{"compound": "Ca3InPd4", "space_group": "Im-3m, no. 229", "method": "PET-OMAD-S (machine-learned potential)", "conventional cell volume (Z = 2) [Å³]": 309.7, "volume per atom [Å³]": 19.36}
{"compound": "V3Se4", "space_group": "C2/m, no. 12", "method": "r2SCAN+rVV10", "conventional cell volume [Å³]": 266.8, "number of formula units Z": 2, "volume per atom [Å³]": 19.06}
{"compound": "Al3BiSb2O6", "space_group": "C2/m, no. 12", "method": "HSE06", "conventional cell volume (24 atoms) [Å³]": 312.5}
{"compound": "PtZnIn", "space_group": "F-43m, no. 216", "method": "PBEsol", "conventional cell volume [Å³]": 231.9, "number of atoms in the cell": 12}
{"compound": "Ta8Pt", "space_group": "Fmmm, no. 69", "method": "PBEsol", "conventional cell volume [Å³]": 620.6, "number of formula units Z": 4}
{"compound": "BaGa2SiSe6", "space_group": "P1, no. 1", "method": "PET-OMat-S (machine-learned potential)", "conventional cell volume [Å³]": 280.2, "number of formula units Z": 1}
{"compound": "Mg2HgTe3", "space_group": "Cc, no. 9", "method": "r2SCAN+rVV10", "conventional cell volume [Å³]": 811.7, "number of formula units Z": 4}
{"compound": "Mg2Ga2PN5", "space_group": "Cm, no. 8", "method": "r2SCAN+rVV10", "conventional cell volume [Å³]": 1320, "number of atoms in the cell": 120}